First-principles data

When PdNiPt5Si2 (I-4m2, No. 119) is calculated with rSCAN, the theoretical band gap is 0.0 eV.

When Al2Pd3Y (P6/mmm, No. 191) is calculated with r2SCAN meta-GGA, the permittivity at 633 nm (ε1) is -6.3 and the permittivity at 633 nm (ε2) is 11.

We ran r2SCAN meta-GGA on Cu4MgP2 (P42/mnm, No. 136) and found that its shear modulus is 46.7 GPa, its Young's modulus is 124 GPa, its Poisson ratio is 0.32, its density is 5.97 g/cm³, its hydrostatic bulk modulus is 117 GPa and its universal anisotropy index is 0.18.

We ran r²SCAN+U on V2GaO5 (C2/c, No. 15) (at 300 kelvin) and found that its frequency below which heat is carried (50%) is 93 cm-1 and its frequency below which heat is carried (90%) is 266 cm-1.

When VFe2Si (Fm-3m, No. 225) is calculated with r2SCAN meta-GGA, the net moment is 0.0 μB/atom.

We ran DFT-LDA on Ni2Nb3Si3Ge (Cm, No. 8) and found that its density of states within about 0.2 eV of the Fermi level is 0.517 states/eV per atom.

When CsInBr3 (P-1) is calculated with r²SCAN+rVV10, the gap slope with pressure is 102 meV/GPa, the theoretical gap slope with log volume is -0.91 eV, the theoretical least direct gap slope with log volume is -0.74 eV and the hydrostatic bulk modulus is 8.9 GPa.

We ran r2SCAN meta-GGA on CaP3 (C2/m) and found that its absorption of a small sphere in water (400 to 700 nm) is 5.4 μm²/μm³ and its absorption of a small sphere in water (700 to 1350 nm) is 0.97 μm²/μm³.

When CrTiC2 (P63/mmc, No. 194) is calculated with r2SCAN meta-GGA, the plasma frequency is 0.94 eV, the rms Fermi velocity is 2.09 ×10⁵ m/s, the resistivity times mean free path is 126 ×10⁻¹⁶ Ω m², the lowest plasma frequency is 0.68 eV, the highest plasma frequency is 1.04 eV and the resistivity times mean free path along best axis is 106 ×10⁻¹⁶ Ω m².

When NiTaSe3 (P21/m, No. 11) is calculated with r²SCAN+rVV10, the permittivity at 633 nm (ε1) is 5.9 and the permittivity at 633 nm (ε2) is 13.

We ran r2SCAN meta-GGA on GaCu2TbSr2O7 (Ima2, No. 46) (at 600 kelvin) and found that its lattice thermal conductivity within one 100 nm grain (a) is 1.2 W/(m K), its lattice thermal conductivity within one 100 nm grain (b) is 1.9 W/(m K) and its lattice thermal conductivity within one 100 nm grain (c) is 2.1 W/(m K).

We ran r²SCAN+rVV10 on Au2PuCsSb2 (P-3m1, No. 164) and found that its theoretical band gap with spin-orbit coupling is 0.00 eV.

We ran r²SCAN + spin-orbit coupling on ordered CdTe0.5Se0.25S0.25 (I-42m, No. 121) (remark: The undoped crystal's own electrons and holes change the coefficient by 10 μV/K or more up to 10¹⁸ per cm³ at 900 K, and the second set's often at heavier doping and lower temperature too. Those values hang on the gap, and on giving electrons and holes the same relaxation time. r2SCAN usually makes a gap too narrow. HSE06 gives these bands a gap of 1.16 eV) and found that its undoped conductivity over relaxation time (a, 600 K) is 0.0015 ×10¹⁸ per Ω m s, its undoped conductivity over relaxation time (a, 900 K) is 0.035 ×10¹⁸ per Ω m s, its undoped conductivity over relaxation time (c, 600 K) is 0.0014 ×10¹⁸ per Ω m s and its undoped conductivity over relaxation time (c, 900 K) is 0.035 ×10¹⁸ per Ω m s.

When ZnAuRhMg (F-43m, No. 216) is calculated with r2SCAN meta-GGA, the volume is 15 Å³/atom.

When YGe3N3 (C2, No. 5) is calculated with r2SCAN meta-GGA, the energy of formation is -0.5 eV/atom.

When Ba3SnAs4 (Pnma) is calculated with r²SCAN+rVV10, the mean electron mass is 0.86 m_e.

We ran r²SCAN with HSE06 band edges on a K dopant on a Ba site in barium tetragermanate-type BaSi4O9 (P321, No. 150) (remark: further charges may be stable) and found that its transition level above valence band (0/-1) is 1.44 eV and its transition level below conduction band (0/-1) is 5.01 eV.

When electrons as charge carriers in TaNaN2 (R-3m, No. 166) is calculated with HSE06 + spin-orbit coupling, the Seebeck coefficient at 600 K (doping 1e+18 per cm³) is -657 μV/K, the Seebeck coefficient at 600 K (doping 1e+19 per cm³) is -459 μV/K, the Seebeck coefficient at 600 K (doping 1e+20 per cm³) is -266 μV/K and the Seebeck coefficient at 600 K (doping 1e+21 per cm³) is -108 μV/K.

When As on Ge's site in cristobalite-like GeSe2 (I-42d) is calculated with HSE06 hybrid DFT, the zero phonon line (electron capture at charge +1) is 1.23 eV, the relaxation energy (electron capture at charge +1) is 0.50 eV, the mean phonon energy (electron capture at charge +1) is 25 meV, the lower bound on the Huang Rhys factor (electron capture at charge +1) is 19.8, the classical barrier to nonradiative capture (electron capture at charge +1) is 0.26 eV and the emission peak if radiative (electron capture at charge +1) is 0.73 eV.

We ran r2SCAN meta-GGA on ordered Ga0.7Al0.3 (P-1, No. 2) and found that its shear modulus is 18.5 GPa, its Young's modulus is 50.6 GPa, its Poisson ratio is 0.37, its density is 5.33 g/cm³, its hydrostatic bulk modulus is 63.0 GPa and its universal anisotropy index is 1.0.

When Ni9Al2As (P4/mmm) is calculated with r2SCAN meta-GGA, the net moment is 0.0 μB/atom.

We ran r²SCAN+U on MgSc2VO6 (P1) and found that its switching barrier upper bound is 131 meV/atom.

When Zn4Be3Te7 (R3m, No. 160) is calculated with DFT (PBEsol), the energy of formation is -0.4 eV/atom.

When Rh5NiFe6 (Immm, No. 71) is calculated with r²SCAN + spin-orbit coupling, the spin magnetisation is 1.89 T.